ZrPb (Cmcm) by DFT-PBEsol → cell volume per atom 24.1 Å3/atom